DFT results

PBEsol gives NiAs-type TiSb (space group P6_3/mmc) a magnetic moment of 0.00 μB/formula unit.